Computed values

1. CsHSe (P-1): AM05 unit cell volume 208.8 Å³, number of formula units Z 2, volume per atom 34.79 Å³
2. Ba3CdNb2O9 (P-3m1): r²SCAN unit cell volume 218.6 Å³, number of atoms in the cell 15, volume per atom 14.57 Å³
3. Nd2Mn4Ni13 (R3m): PBE unit cell volume (hexagonal axes) 762.1 Å³, number of atoms in the cell 57, volume per atom 13.37 Å³
4. ordered Cd0.5Zn0.5Au (P4/mmm): PBEsol unit cell volume (4 atoms) 67.43 Å³
5. ScCrB4 (Cmmm): OFR2 unit cell volume 213.3 Å³, number of atoms in the cell 24
6. BaNi3V2O8(OH)2 (R-3m): r²SCAN unit cell volume (hexagonal axes, 54 atoms) 619.4 Å³, volume per atom 11.47 Å³
7. Li3Sn (R-3m): r²SCAN unit cell volume (hexagonal axes, 24 atoms) 430.8 Å³
8. Ti3Cu4 (I4/mmm): r²SCAN unit cell volume (Z = 2) 191.8 Å³, volume per atom 13.70 Å³
9. LaFeGa3 (I4mm): r²SCAN unit cell volume (10 atoms) 194.9 Å³
10. VMoMnGe (F-43m): r²SCAN (remark: not the ground state; doubtful) unit cell volume 220.3 Å³, number of atoms in the cell 16
11. SnC3Si12 (Fmm2): r²SCAN unit cell volume 1056 Å³, number of formula units Z 4, volume per atom 16.50 Å³
12. Li6SbO5I (F-43m): vdW-DF2 unit cell volume (Z = 4) 712.0 Å³
13. double perovskite Ba2ScNbO6 (Fm-3m): r2SCAN+rVV10 unit cell volume 554.0 Å³, number of atoms in the cell 40
14. LaInTe2 (R3m): HSE06 unit cell volume (hexagonal axes) 457.3 Å³, number of formula units Z 3, volume per atom 38.11 Å³
15. Ba3GaBi3PF2 (Pma2): r2SCAN+rVV10 unit cell volume 588.2 Å³, number of atoms in the cell 20
16. Cu2Al (P-3m1): r²SCAN unit cell volume (Z = 2) 73.98 Å³